DFT results

Q: What does HSE06 give for cobalt(II) fluorosulfate (CoS2O6F2) (P-3)?
A: The calculated band gap is 4.91 eV.

Task: estimate the WC result for SbAlPAs (Cm).
Answer: calculated band gap 0.00 eV

Q: What does HSE06 give for VMn3P4 (Pm)?
A: The calculated band gap is 0.00 eV.

Task: estimate the HSE06 result for Ti2W3Ta2 (R-3m).
Answer: calculated band gap 0.00 eV

Q: What does HSE06 give for ScSeCl (P42/mmc)?
A: The calculated band gap is 2.08 eV.

Task: estimate the HSE06 result for C12H12O4 (P21).
Answer: calculated band gap 2.81 eV

Task: estimate the HSE06 result for Os2As3P (Pm).
Answer: calculated band gap 1.23 eV

Task: estimate the r²SCAN+rVV10 result for the (1 0 0) face of RuTi2 (I4/mmm) (7.6 Å slab).
Answer: calculated band gap 0.00 eV

Q: What does r²SCAN give for AuCu2Y3 (P4/mmm)?
A: The calculated band gap is 0.00 eV.

Q: What does r²SCAN give for Sn2Pd4MgY (R-3m)?
A: The calculated band gap is 0.00 eV.

Task: estimate the PBEsol+DMFT result for Au6Pd (R-3m).
Answer: calculated band gap 0.00 eV

Task: estimate the PBEsol result for Cu2BeGeTe4 (I-42m) (fixed BeCu2SiTe4 cell).
Answer: calculated band gap 0.00 eV

Q: What does PBEsol0 give for In2Al3LiS4Se4 (P-4)?
A: The calculated band gap is 3.34 eV.

Q: What does WC give for Al2TeS (P4/mmm)?
A: The calculated band gap is 0.00 eV.

Q: What does HSE06+D3(BJ) give for C5H3ClN2O2 (P1) (P = 2 GPa)?
A: The calculated band gap is 3.58 eV.

Q: What does HSE06 give for Ta2TlKTe2O12 (Imm2)?
A: The calculated band gap is 4.24 eV.